DFT results

- ruthenium metal (Fm-3m): DFT (PBEsol) cell volume V (4 atoms) 53.51 Å³
- RbZn2BO3Cl2 (R32): r2SCAN+D4 cell volume V (hexagonal axes) 579.3 Å³, number of atoms in the cell 27
- PdPt$_{5}$ (P4/mmm): r2SCAN meta-GGA cell volume V (Z = 1) 91.23 Å³
- GaMg (I4$_{1}$/a): r2SCAN meta-GGA cell volume V (Z = 16) 607.0 Å³
- Rh$_{3}$MnK$_{3}$S$_{8}$ (R-3m): r2SCAN meta-GGA cell volume V (hexagonal axes) 949.0 Å³, number of formula units Z 3
- zinc-blende SiGe: GFN1-xTB (tight binding) cell volume V (8 atoms) 185.1 Å³
- 3R-silver gallium oxide: r2SCANh cell volume V (hexagonal axes) 142.6 Å³, number of formula units Z 3
- CuYSe$_{2}$ (P2$_{1}$/c): HSEsol cell volume V (Z = 4) 327.7 Å³, volume per atom 20.48 Å³
- Cu$_{3}$O$_{4}$ (C2/m): r2SCAN+rVV10 cell volume V 137.6 Å³, number of formula units Z 2, volume per atom 9.830 Å³
- MgLaPO (P4/nmm): HSE06 hybrid DFT cell volume V (8 atoms) 155.6 Å³
- Co$_{2}$NbB$_{4}$ (Immm): DFT (PBEsol) cell volume V (14 atoms) 116.1 Å³
- Ba$_{3}$As$_{2}$O$_{8}$ (R-3m): r2SCAN meta-GGA cell volume V (hexagonal axes, Z = 3) 616.6 Å³
- Sn$_{3}$Ge$_{5}$ (P-43m): vdW-DF-cx cell volume V 222.3 Å³, number of formula units Z 1
- Ga$_{4}$Pd$_{2}$CaSrSi$_{2}$ (C2): r2SCAN+SOC cell volume V 375.7 Å³, number of formula units Z 2, volume per atom 18.78 Å³
- NiPtNb$_{2}$ (I4/mmm): HSE06 hybrid DFT cell volume V (Z = 2) 120.1 Å³, volume per atom 15.01 Å³
- o-Ni$_{4}$B$_{3}$: vdW-DF3-opt2 cell volume V 233.2 Å³, number of formula units Z 4
- Si2NbTa2C5 (Imm2): r2SCAN meta-GGA cell volume V 204.1 Å³, number of atoms in the cell 20
- AlGaIn2O6 (R3): MACE-MPA-0 (machine-learned potential) cell volume V (hexagonal axes) 329.8 Å³, number of formula units Z 3
- Ta$_{24}$ScAs$_{16}$S$_{16}$ (Pm): r2SCAN meta-GGA cell volume V (57 atoms) 1029 Å³
- SnHg$_{7}$P$_{4}$Br$_{6}$ (P2$_{1}$3): r2SCAN+rVV10 cell volume V (72 atoms) 1969 Å³
- Ca2ZrPt4Ga3 (P-4m2): r2SCAN meta-GGA cell volume V (10 atoms) 193.8 Å³
- Sb$_{5}$Ga$_{2}$N$_{7}$ (R3m): DFT (PBEsol) cell volume V (hexagonal axes, Z = 3) 736.9 Å³
- WAg$_{2}$O$_{2}$F$_{4}$ (Pbcn): r2SCAN meta-GGA cell volume V 548.6 Å³, number of formula units Z 4
- Hf$_{3}$Y$_{3}$La (Amm2): DFT (PBEsol) cell volume V 746.1 Å³, number of formula units Z 4
- WCu$_{3}$As$_{2}$ (P-4m2): DFT-LDA cell volume V (Z = 1) 84.65 Å³, volume per atom 14.11 Å³
- Al$_{3}$BAs$_{3}$Sb (P3m1): DFT (PBEsol) cell volume V 175.3 Å³, number of formula units Z 1, volume per atom 21.92 Å³
- Bi3SbTeSe3S4 (Cm): vdW-DF-cx cell volume V 626.9 Å³, number of atoms in the cell 24
- Sn$_{3}$Mg$_{4}$ (Immm): DFT (PBEsol) cell volume V (14 atoms) 322.5 Å³, volume per atom 23.03 Å³
- HgAsP (P4322): r2SCAN+rVV10 cell volume V (12 atoms) 279.2 Å³
- tetragonal platinum monoxide: PET-OMAD-S (machine-learned potential) cell volume V 50.66 Å³, number of formula units Z 2
- Rh$_{3}$ScZr$_{2}$ (Immm): r2SCAN meta-GGA cell volume V 211.3 Å³, number of formula units Z 2
- Au$_{2}$CaP$_{4}$ (I4/mmm): SevenNet-0 (machine-learned potential) (remark: doubtful: it relaxed to a cell whose proportions differ from the given one's by over 8%) cell volume V 296.5 Å³, number of formula units Z 2